## hexagonal nickel monotelluride
r2SCAN meta-GGA results
spin polarisation of the current, negative for the minority spin: 0.00 %
lowest plasma frequency of any direction: 4.67 eV
highest plasma frequency of any direction: 4.96 eV
resistivity times mean free path: 12.0 10⁻¹⁶ Ω m²
resistivity times mean free path, along the best axis: 10.9 10⁻¹⁶ Ω m²
resistivity times mean free path, along the worst axis: 12.6 10⁻¹⁶ Ω m²

## Sn₃SbAs₂ (I4/mmm, tetragonal)
r2SCAN+rVV10 results
spin polarisation of the current, negative for the minority spin: 0.00 %
root-mean-square Fermi velocity: 13.99 10⁵ m/s
lowest plasma frequency of any direction: 7.98 eV
resistivity times mean free path: 10.5 10⁻¹⁶ Ω m²
resistivity times mean free path, along the best axis: 10.0 10⁻¹⁶ Ω m²
resistivity times mean free path, along the worst axis: 11.6 10⁻¹⁶ Ω m²

## Rh₄SnSb₁₂ (Im-3, cubic)
r2SCAN meta-GGA results
spin polarisation of the current, negative for the minority spin: 0.00 %
lowest plasma frequency of any direction: 2.86 eV
highest plasma frequency of any direction: 2.86 eV
resistivity times mean free path: 32.1 10⁻¹⁶ Ω m²
resistivity times mean free path, along the best axis: 32.1 10⁻¹⁶ Ω m²
resistivity times mean free path, along the worst axis: 32.1 10⁻¹⁶ Ω m²